compound, space group, method, mean atomic volume [Å^3/atom]
SrCa3Ag8, R3m, r2SCAN, 22.6